Formula; Symmetry; System; Functional; Sommerfeld coefficient [mJ/(mol K²)]; experiment
Ti2Zr2CN3; #160; -; PBEsol+DMFT; 7.296; -
NiCo3Ir; #44; -; PBEsol+DMFT; 52.40; -
Mo2Ti2HfN5; #160; -; PBEsol+DMFT; 12.27; -
TiMnCoGa; F-43m; -2.4% biaxial strain in the (001) plane; PBEsol+DMFT; 40.08; -
MoC; #194; on the lattice of MoN; PBEsol+DMFT; 2.078; unstrained MoC (phase not stated): Sommerfeld coefficient = 4.4 mJ/(mol K²) (nearly stoichiometric, composition closest to 1:1)
WMn2AlB4; Pmmm; -; PBEsol+DMFT; 58.600; -
Co3AgPd2Sb6; R-3; -; PBEsol+DMFT; 26.51; -
Mn6Cr2ZrHf3; #160; -; PBEsol+DMFT; 70.08; -